When SbAsSe3 [P21/c] is calculated with r²SCAN+rVV10, the unit cell volume (Z = 4) is 552.2 Å³.

When cobalt monogermanide [No. 62] is calculated with r2SCAN, the unit cell volume (Z = 4) is 102.6 Å³ and the volume per atom is 12.82 Å³.